formula	symmetry	theory	result
Sr₂In₇Ga	P4̄m2, no. 115	r²SCAN	nearest neighbours (In–In) 2.79 Å; nearest neighbours (In–Ga) 2.88 Å; nearest neighbours (Sr–In) 3.70 Å
La₂TlGe₂	P4/mbm, no. 127	r²SCAN	electrons per atom (filled shells, La 5d) 2.1; band centre from the Fermi level (filled shells, La 5d) -2.18 eV; electrons per atom (filled shells, La 4f) 0.2; band centre from the Fermi level (filled shells, La 4f) -1.49 eV; electrons per atom (filled shells, Tl 6s) 1.5; band centre from the Fermi level (filled shells, Tl 6s) -6.28 eV